Task: estimate the r²SCAN+rVV10 with HSE06 band edges result for C2/m MgV2O6(001) on I-42d CuInSe2(110).
Answer: valence offset (film less substrate) -2.49 eV and conduction offset (film less substrate) 0.75 eV

Q: What does r²SCAN+rVV10 with HSE06 band edges give for the cubic LuN (100)/orthorhombic ZnGeN2 (010) heterojunction?
A: The valence offset (film less substrate) is 1.42 eV and the conduction offset (film less substrate) is -0.78 eV.

Task: estimate the r²SCAN+rVV10 with HSE06 band edges result for Fm-3m HfO2(110) on Pm-3m KTaO3(110).
Answer: valence offset (film less substrate) 0.79 eV and conduction offset (film less substrate) 2.79 eV

Q: What does r²SCAN+rVV10 with HSE06 band edges give for the hexagonal Na3Sb (0001)/TiO2 (101) [P4_2/mnm] heterojunction?
A: The valence offset (film less substrate) is 2.81 eV and the conduction offset (film less substrate) is 0.324 eV.